First-principles data

PET-MAD-S 1.6+D3(BJ) (machine-learned potential) gives trigonal Cs2YLuS4 in #164 a unit cell volume of 222.7 Å³, a number of atoms in the cell of 8 and a volume per atom of 27.84 Å³.
DFT-r2SCAN predicts that tetragonal Pb2OPo in #129 has a unit cell volume (8 atoms) of 224.7 Å³.
MACE-MPA-0+D3(BJ) (machine-learned potential) gives YTaO4 in P21 a unit cell volume of 144.6 Å³ and a number of atoms in the cell of 12.
DFT-r2SCAN predicts that monoclinic AlNbO4 in #12 has a unit cell volume of 281.8 Å³ and a number of atoms in the cell of 24.